Simulation summary

Within r²SCAN+rVV10, MnTeS (R3̄m) is found to have a ΔE_hull of 165 meV per atom, an atomization energy per atom of 3.58 eV atom⁻¹, a DOS(E_F) of 0.30 per eV per atom, a bare linear specific-heat coefficient γ_b of 2.13 mJ/(mol K²), a density ρ of 5.39 g/cm³ and a formation enthalpy with spin-orbit coupling of -0.570 eV atom⁻¹. Within DFT-r2SCAN, the cesium platinum fluoride CsPtF₆ (R3̄m) is found to have a ΔE_hull of 7 meV per atom, an atomization energy per atom of 3.40 eV atom⁻¹, a DOS(E_F) of 0.32 per eV per atom, a bare linear specific-heat coefficient γ_b of 6.00 mJ/(mol K²), a density ρ of 4.93 g/cm³ and a formation enthalpy with spin-orbit coupling of -1.985 eV atom⁻¹. the strontium zirconium fluoride SrZr₂F₁₁ (Ibam) was studied in DFT-r2SCAN, where its ΔE_hull equals 96 meV per atom, its atomization energy per atom equals 5.36 eV atom⁻¹, its DOS(E_F) equals 0.73 per eV per atom, its bare linear specific-heat coefficient γ_b equals 24.1 mJ/(mol K²) and its density ρ equals 3.48 g/cm³. Within DFT-r2SCAN, Sc₂Ni₄Al₃ intermetallic (Cmce) is found to have a ΔE_hull of 53 meV per atom, an atomization energy per atom of 4.75 eV atom⁻¹, a DOS(E_F) of 0.55 per eV per atom, a bare linear specific-heat coefficient γ_b of 11.61 mJ/(mol K²) and a density ρ of 5.22 g/cm³.